Simulation summary

Task: estimate the HSE result for a praseodymium atom occupying a potassium lattice site in K3Al2As3 (potassium aluminum arsenide) in P21/m, No. 11 (Wyck. 2e, frac. coords [0.03, 0.25, 0.15]) (remark: 4f levels left out).
Answer: transition level above valence band (+2/+1) 1.23 eV, transition level below conduction band (+2/+1) 0.86 eV, transition level above valence band (+1/0) 1.69 eV and transition level below conduction band (+1/0) 0.40 eV

Task: estimate the HSE result for a lutetium atom occupying an yttrium site in non-crystalline Y40O60 (mean of the individual site values) (remark: this method failed its lab check; a learned potential made the glass; the carrier often lies away from the defect).
Answer: transition level above valence band (+1/0) 0.64 eV, transition level below conduction band (+1/0) 4.56 eV, transition level above valence band (0/-1) 4.75 eV and transition level below conduction band (0/-1) 0.45 eV

Task: estimate the HSE result for N on S's site in Ge4SeS3 in P-1 (site 2i at 0.21 0.69 0.15) (remark: further charges may be stable).
Answer: transition level above valence band (0/-1) 0.19 eV and transition level below conduction band (0/-1) 1.45 eV

Q: What does HSE give for a copper vacancy in monoclinic copper germanium sulfide (site at 0 0.08 0, multiplicity 4, Wyckoff letter a)?
A: The transition level above valence band (0/-1) is 0.06 eV and the transition level below conduction band (0/-1) is 1.14 eV.

Task: estimate the PBE0 result for a magnesium atom occupying a boron lattice site adjacent to a carbon atom occupying a boron lattice site in h-boron nitride in P63/mmc, No. 194.
Answer: transition level above valence band (+1/0) 1.41 eV

Task: estimate the HSE result for a chlorine atom occupying an oxygen site in non-crystalline Te33.33O66.67 (mean of the individual site values) (remark: this method failed its lab check; a learned potential made the glass).
Answer: transition level above valence band (+1/0) 2.74 eV and transition level below conduction band (+1/0) 1.18 eV

Task: estimate the r²SCAN result for a fluorine interstitial adjacent to a lanthanum atom occupying a calcium lattice site in calcium fluoride in Fm-3m, No. 225 (remark: the host may rearrange around La_Ca–F_i(-1); the host may rearrange around La_Ca–F_i(-2)).
Answer: transition level above valence band (-1/-2) 8.22 eV

Task: estimate the r²SCAN result for a sulfur atom occupying an oxygen lattice site adjacent to a lithium atom occupying a gallium lattice site in monoclinic gallium oxide (remark: Li_Ga–S_O(+4) has rearranged away from the named sites).
Answer: transition level above valence band (+4/+2) 1.39 eV